Computed values

K2PbPuCl8 [Pmmm, #47] | r2SCAN+rVV10 | energy above the convex hull: 56 meV/atom | E_coh per atom: 3.60 eV/atom | calculated density: 4.02 g/cm^3 | formation enthalpy with spin-orbit coupling: -1.988 eV/atom
Y3AuS6 [P-1, #2], evaluated at temperature T = 300 K | r2SCAN | 100 × F_cubic/F_harmonic at classical thermal displacements: 18 | % of heat-carrying phonon scattering from 4ph processes: 6 | percentage contribution of tunneling to thermal conductivity: 4